First-principles data

Within r2SCAN+rVV10, InSb$_4$Te$_7$ (P$\bar{3}$m1) is found to have a permittivity at 633 nm (ε1) of 3.7 and a permittivity at 633 nm (ε2) of 44.

CaCu$_2$GaGe (Imm2) was studied in r²SCAN, where its permittivity at 633 nm (ε1) equals 2.0 and its permittivity at 633 nm (ε2) equals 14.